According to HSE06+D3, NiMo<sub>17</sub>S<sub>36</sub> (space group Amm2) (no spin) has a calculated band gap of 0.49 eV.
At the r2SCAN meta-GGA level, BaPbWO<sub>6</sub> (space group P312) shows a density of 6.984 g/cm3, an average nearest-neighbour interatomic distance of 2.046 angstrom, a lattice constant a of 5.539 angstrom, a lattice parameter c of 5.587 angstrom and an average of the 6 shortest interatomic distances from the Pb site of 2.168 angstrom.
At the r2SCAN+rVV10 level, CsCaErBr<sub>6</sub> (space group P312) (remark: 4f levels left out) shows an energy above hull (E<sub>hull</sub>) of 30 meV atom⁻¹ and a density of 3.77 g/cm3.
At the r2SCAN meta-GGA level, the (001) surface of TiMo3N (space group P4/nmm) shows a work function of 3.75 eV.